nickel chromium sulfide (NiCr₂S₄) (C2/m), T = 300 K by r2SCAN => phonon thermal conductivity 6.4 W/(m·K), isotope-pure lattice thermal conductivity (LTC) 6.4 W/(m·K), lattice thermal conductivity κ_L for 100 nm grains 4.4 W/(m·K), lattice heat diffusivity 2.8 mm²/s, volumetric heat capacity at constant volume 2.27 MJ/(m³ K), heat-capacity-weighted anharmonic linewidth (% of frequency) 1.5
cesium potassium ytterbium phosphide (CsKYb₂P₂) (P4mm), T = 300 K by r2SCAN+rVV10 => a-axis lattice thermal conductivity 1.2 W/(m·K), lattice thermal conductivity along the b axis 1.2 W/(m·K), κ_ph ∥ c 0.50 W/(m·K)
cesium barium uranium selenide (Cs₃Ba₂USe₆) (C2/m), T = 300 K by r2SCAN+rVV10 => phonon thermal conductivity 1.0 W/(m·K), isotope-pure lattice thermal conductivity (LTC) 1.0 W/(m·K), lattice thermal conductivity κ_L for 100 nm grains 0.77 W/(m·K), lattice heat diffusivity 0.91 mm²/s, volumetric heat capacity at constant volume 1.09 MJ/(m³ K), heat-capacity-weighted anharmonic linewidth (% of frequency) 2.4
LaCaAsSe (R3m), T = 600 K by r2SCAN+rVV10 => a-axis lattice thermal conductivity 3.6 W/(m·K), lattice thermal conductivity along the b axis 3.6 W/(m·K), κ_ph ∥ c 2.3 W/(m·K)
RuGa2 (Fddd), at 600 K by r2SCAN => a-axis lattice thermal conductivity 3.1 W/(m·K), lattice thermal conductivity along the b axis 2.9 W/(m·K), κ_ph ∥ c 5.2 W/(m·K)
Ba₆O₅F (C2/m), T = 300 K by r2SCAN (remark: metallic, and in good metals electrons carry most of the heat; the lattice part leaves out scattering by electrons, so may be too high) => phonon thermal conductivity 3.6 W/(m·K), isotope-pure lattice thermal conductivity (LTC) 3.6 W/(m·K), lattice thermal conductivity κ_L for 100 nm grains 2.3 W/(m·K), lattice heat diffusivity 2.0 mm²/s, volumetric heat capacity at constant volume 1.84 MJ/(m³ K), heat-capacity-weighted anharmonic linewidth (% of frequency) 5.6
lithium rhodium hydride (Li₃RhH₄) (Cmcm), T = 300 K by r2SCAN => a-axis lattice thermal conductivity 3.0 W/(m·K), lattice thermal conductivity along the b axis 3.8 W/(m·K), κ_ph ∥ c 3.5 W/(m·K)
tantalum selenide (TaSe₃) (P2₁/m), T = 300 K by r2SCAN+rVV10 (remark: metallic, and in good metals electrons carry most of the heat; the lattice part leaves out scattering by electrons, so may be too high) => phonon thermal conductivity 6.4 W/(m·K), isotope-pure lattice thermal conductivity (LTC) 6.5 W/(m·K), lattice thermal conductivity κ_L for 100 nm grains 3.7 W/(m·K), lattice heat diffusivity 3.6 mm²/s, volumetric heat capacity at constant volume 1.80 MJ/(m³ K), heat-capacity-weighted anharmonic linewidth (% of frequency) 0.87
Sr2InAlO5 (Cmc21), at 300 K by r2SCAN => a-axis lattice thermal conductivity 8.3 W/(m·K), lattice thermal conductivity along the b axis 2.5 W/(m·K), κ_ph ∥ c 3.2 W/(m·K)
FeMgSiO₄ (Pnma), T = 300 K by r2SCAN+U => a-axis lattice thermal conductivity 4.5 W/(m·K), lattice thermal conductivity along the b axis 7.3 W/(m·K), κ_ph ∥ c 7.9 W/(m·K)
barium uranium telluride (BaUTe₄) (C2/m), T = 300 K by r2SCAN+rVV10 (remark: metallic, and in good metals electrons carry most of the heat; the lattice part leaves out scattering by electrons, so may be too high) => a-axis lattice thermal conductivity 0.89 W/(m·K), lattice thermal conductivity along the b axis 1.6 W/(m·K), κ_ph ∥ c 0.94 W/(m·K)
CdGeP₂ chalcopyrite, T = 300 K by r2SCAN => phonon thermal conductivity 14 W/(m·K), isotope-pure lattice thermal conductivity (LTC) 15 W/(m·K), lattice thermal conductivity κ_L for 100 nm grains 4.6 W/(m·K), lattice heat diffusivity 8.6 mm²/s, volumetric heat capacity at constant volume 1.65 MJ/(m³ K), heat-capacity-weighted anharmonic linewidth (% of frequency) 0.68; vs experimental value: thermal conductivity = 11 W/(m K) (298 K)